DFT results

WCu<sub>63</sub> [Fm-3m, no. 225] by r2SCAN => volume of the conventional unit cell 2954 Å³, number of atoms in the cell 256
VTaO<sub>4</sub> [Cmmm, no. 65] by MACE-MPA-0 (machine-learned potential) => unit cell volume 138.6 Å³, number of formula units Z 2, volume per atom 11.55 Å³
B<sub>2</sub>AsBi [P-4m2, no. 115] by PBE+SOC => unit cell volume (Z = 1) 69.22 Å³, volume per atom 17.31 Å³
TiRhSi [Pnma, no. 62] by r2SCAN => volume of the unit cell 172.0 Å³, number of formula units Z 4
CaAg<sub>4</sub>Zn<sub>2</sub> [I4/mmm, no. 139] by N12 => unit-cell volume (14 atoms) 256.0 Å³
Pt<sub>2</sub>AgCu<sub>4</sub> [R3m, no. 160] by r2SCAN => unit-cell volume (hexagonal axes, Z = 3) 285.1 Å³, volume per atom 13.57 Å³
NiFeF<sub>6</sub> [P4/mmm, no. 123] by r²SCAN+U => volume of the unit cell 108.8 Å³, number of formula units Z 1
Au<sub>2</sub>SiSe<sub>2</sub>S [Cmc2<sub>1</sub>, no. 36] by MACE-MPA-0 (machine-learned potential) (remark: doubtful: it relaxed to a cell whose proportions differ from the given one's by over 8%) => volume of the unit cell 721.6 Å³, number of formula units Z 4
wurtzite magnesium telluride [P6<sub>3</sub>mc, no. 186] by PBEsol => cell volume 133.6 Å³, number of atoms in the cell 4
wurtzite-stannite Cu<sub>2</sub>CdSiS<sub>4</sub> by BEEF-vdW => unit cell volume (Z = 2) 320.3 Å³, volume per atom 20.02 Å³
SrCaZnN<sub>2</sub> [I4mm, no. 107] by SevenNet-l3i5 (machine-learned potential) => unit cell volume 179.7 Å³, number of formula units Z 2
TlCdInI<sub>6</sub> [P312, no. 149] by r2SCAN => unit cell volume 385.4 Å³, number of formula units Z 1
iridium oxide (IrO<sub>2</sub>) [P4<sub>2</sub>/mnm, no. 136] by r²SCAN+rVV10 => cell volume V (6 atoms) 63.19 Å³, volume per atom 10.53 Å³
SbInO<sub>3</sub> [Pna2<sub>1</sub>, no. 33] by PBEsol => unit-cell volume 274.3 Å³, number of formula units Z 4, volume per atom 13.71 Å³
TaMo<sub>3</sub> [Fm-3m, no. 225] by SCAN => conventional cell volume (Z = 4) 255.0 Å³, volume per atom 15.94 Å³
TaIr [I4<sub>1</sub>/amd, no. 141] by PBEsol => cell volume V 125.6 Å³, number of formula units Z 4
trititanium aluminide (Ti<sub>3</sub>Al) [I4/mmm, no. 139] by PBEsol => cell volume (8 atoms) 129.4 Å³
ordered Pt<sub>5</sub>Sn<sub>0.5</sub>Ge<sub>0.5</sub> [P-1, no. 2] by HSE06 => volume of the conventional unit cell (12 atoms) 186.3 Å³, volume per atom 15.52 Å³
silver selenide (Ag<sub>2</sub>Se) [P4/nmm, no. 129] by HSE06 => unit cell volume 159.4 Å³, number of atoms in the cell 6
HfMnB<sub>4</sub> [Cmmm, no. 65] by PBE => unit cell volume (Z = 4) 210.0 Å³, volume per atom 8.750 Å³
HfV2Co [Pmn21] by r2SCAN => unit cell volume (Z = 6) 349.2 Å³
Zr<sub>4</sub>SnC<sub>2</sub>As [P-6m2, no. 187] by PET-OMAD-S (machine-learned potential) => volume of the conventional unit cell 134.4 Å³, number of atoms in the cell 8, volume per atom 16.80 Å³
Tm<sub>4</sub>Si<sub>2</sub>O<sub>7</sub>S<sub>3</sub> [I4<sub>1</sub>/amd, no. 141] by HSE06 => unit cell volume (Z = 8) 1782 Å³, volume per atom 13.92 Å³
Ga<sub>2</sub>Al<sub>2</sub>Sb<sub>3</sub>As [R3m, no. 160] by PBE => unit cell volume (hexagonal axes) 683.7 Å³, number of formula units Z 3
TlIn<sub>2</sub>I<sub>3</sub> [P-3m1, no. 164] by r²SCAN+rVV10 => unit cell volume 218.8 Å³, number of formula units Z 1
Sc3Ir2Ag3 [P-62m] by SevenNet-l3i5 (machine-learned potential) => unit-cell volume 151.5 Å³, number of atoms in the cell 8
Sn<sub>4</sub>P<sub>2</sub>S [R-3m, no. 166] by r²SCAN+rVV10 => cell volume (hexagonal axes, Z = 3) 495.6 Å³, volume per atom 23.60 Å³
Zr<sub>2</sub>Ni<sub>4</sub>GaSb [P-3m1, no. 164] by MACE-MPA-0 (machine-learned potential) => unit cell volume (Z = 1) 123.0 Å³
V<sub>7</sub>HgO<sub>12</sub> [C2/m, no. 12] by PBE+U => conventional cell volume (Z = 2) 435.2 Å³
rock-salt cadmium sulphide [Fm-3m, no. 225] by r2SCAN => cell volume V 162.2 Å³, number of atoms in the cell 8
SrLa<sub>2</sub>HfO<sub>6</sub> [R-3, no. 148] by HSE06 => conventional cell volume (hexagonal axes) 474.6 Å³, number of formula units Z 3, volume per atom 15.82 Å³
Ta<sub>2</sub>W<sub>5</sub> [I4/mmm, no. 139] by PET-MAD-S 1.6 (machine-learned potential) => volume of the unit cell (Z = 2) 230.9 Å³